DFT results

Calculations on TiRu$_{8}$Si$_{7}$ in No. 221 with revTPSS yield a cell volume (Z = 1) of 200.3 Å³.
Calculations on alpha-RhBi$_{2}$ with DFT (PBEsol) yield a unit-cell volume (Z = 4) of 290.2 Å³.
With r2SCAN meta-GGA, we obtain for LaMgSi$_{2}$ in No. 63 a unit-cell volume (Z = 4) of 346.1 Å³.
With SevenNet-l3i5 (machine-learned potential), we obtain for MgCd$_{2}$ZnO$_{4}$ in No. 156 a unit cell volume of 117.1 Å³ and a number of formula units Z of 1.
Calculations on InGa2P2Sb in P3m1 with r2SCAN meta-GGA yield a cell volume (6 atoms) of 149.0 Å³.
Calculations on La$_{2}$AgZn$_{3}$ in No. 187 with DFT (PBEsol) yield a unit cell volume (Z = 1) of 132.2 Å³.
With HISS, we obtain for SrMgCu2 in R-3m a volume of the conventional unit cell (hexagonal axes) of 287.2 Å³ and a number of formula units Z of 3.
Calculations on CuAu-ordered silver indium diselenide in No. 115 with r2SCAN meta-GGA yield a unit cell volume (Z = 1) of 112.0 Å³ and a volume per atom of 28.00 Å³.
Calculations on MgZrO3 in Pm-3m with TPSS yield a volume of the conventional unit cell (Z = 1) of 68.89 Å³.
With r²SCAN+U+rVV10, we obtain for NiMn$_{2}$O$_{6}$ in No. 162 a conventional cell volume of 92.07 Å³ and a number of formula units Z of 1.
With r2SCAN meta-GGA, we obtain for Sc$_{6}$Ir$_{5}$Zn in No. 71 a cell volume V (24 atoms) of 403.2 Å³.
Calculations on LaNiO$_{3}$ in No. 221 with MACE-MPA-0 (machine-learned potential) yield a volume of the conventional unit cell of 58.42 Å³ and a number of formula units Z of 1.
Calculations on Cu2DyGe2 in No. 139 with r2SCAN meta-GGA yield a volume of the unit cell of 165.7 Å³ and a number of atoms in the cell of 10.
With PET-OMat-S (machine-learned potential), we obtain for Ni$_{3}$Ag$_{3}$Sn$_{2}$ in No. 25 a volume of the conventional unit cell (8 atoms) of 128.8 Å³.
Calculations on V3Fe2 in C2/m with r²SCAN+rVV10 yield a unit cell volume of 116.9 Å³, a number of formula units Z of 2 and a volume per atom of 11.69 Å³.
Calculations on ordered CoAsTe$_{0.75}$Se$_{0.25}$ in No. 146 with r2SCAN meta-GGA yield a cell volume V (hexagonal axes, 36 atoms) of 625.3 Å³.
Calculations on silicon diselenide in No. 14 with r2SCAN meta-GGA yield a volume of the unit cell (36 atoms) of 961.7 Å³.
With PBE+D3, we obtain for Zn$_{3}$PAs in No. 187 a unit-cell volume (5 atoms) of 99.92 Å³ and a volume per atom of 19.98 Å³.
Calculations on AgGaOS in No. 160 with BLYP yield a volume of the conventional unit cell (hexagonal axes, 12 atoms) of 191.8 Å³ and a volume per atom of 15.98 Å³.
Calculations on CaTiN$_{2}$O$_{8}$ in No. 12 with HSE06 hybrid DFT yield a cell volume V of 259.0 Å³, a number of atoms in the cell of 24 and a volume per atom of 10.79 Å³.
Calculations on Ge$_{3}$Se$_{2}$O$_{4}$ in No. 5 with WC yield a unit cell volume of 348.0 Å³ and a number of formula units Z of 2.
With r2SCAN meta-GGA, we obtain for Fe$_{2}$Co$_{2}$Al in No. 139 a unit cell volume of 115.1 Å³ and a number of atoms in the cell of 10.
With DFT (PBEsol), we obtain for Ta3MnRu2 in P4/mmm a unit cell volume (6 atoms) of 89.72 Å³.
With DFT (PBE), we obtain for HgZn$_{4}$S$_{5}$ in No. 119 a cell volume of 428.2 Å³ and a number of formula units Z of 2.
With r2SCAN meta-GGA, we obtain for Cs$_{2}$KZnF$_{6}$ in No. 225 a volume of the conventional unit cell of 729.2 Å³ and a number of formula units Z of 4.
Calculations on MgMoN$_{2}$ in No. 186 with r2SCAN meta-GGA yield a cell volume V (Z = 2) of 86.34 Å³.
Calculations on KScTi2O6 in Amm2 with SevenNet-l3i5 (machine-learned potential) yield a unit-cell volume (Z = 2) of 247.1 Å³ and a volume per atom of 12.36 Å³.
With PBE+D3(BJ), we obtain for ReMo3S8 in No. 6 a unit cell volume (Z = 1) of 205.4 Å³ and a volume per atom of 17.12 Å³.
With DFT (PBE), we obtain for Li2S in Pnma a unit cell volume (Z = 4) of 173.8 Å³.
With r2SCAN meta-GGA, we obtain for LiMoN2 in R3m a volume of the conventional unit cell (hexagonal axes, Z = 3) of 115.4 Å³.
With optPBE-vdW, we obtain for Zn$_{6}$SnO$_{8}$ in No. 225 a unit cell volume of 674.2 Å³, a number of atoms in the cell of 60 and a volume per atom of 11.24 Å³.
With DFT (PBE), we obtain for ScZrIr$_{4}$ in No. 216 a unit-cell volume of 405.8 Å³ and a number of atoms in the cell of 24.